First-principles data

compound  space group  method  result
orthorhombic CuNiVO<sub>4</sub> (copper nickel vanadium oxide)  Cmcm  r2SCAN+U  cell volume 300.4 Å³; number of formula units Z 4
ZrPdAl  P-62m  DFT-r2SCAN  cell volume 159.3 Å³; number of atoms in the cell 9
cubic AuLi<sub>3</sub> intermetallic  Pm-3m  MACE-MPA-0 (machine-learned potential)  cell volume (Z = 1) 64.23 Å³; volume per atom 16.06 Å³
tetragonal SrAgPt<sub>2</sub>Sn intermetallic  I-4m2  GAM  cell volume (Z = 2) 237.6 Å³; volume per atom 23.76 Å³